Crystal, Theory, Unit cell volume [Å³], Number of formula units Z
L12 TiRh3, SCAN, 55.12, 1